Simulation summary

According to r2SCAN+DMFT at 600 K with U = 0.1 eV, J = 0 eV and a fixed double counting, paramagnetic, from the conductivity under 0.5 eV, FeCo3Al2 in P4/mmm (u: 0.1, j: 0.0, double counting: fixed, kelvin: 600, wavelength: 365) has a DMFT plasma frequency from the optical conductivity below 0.5 eV of 3.96 eV.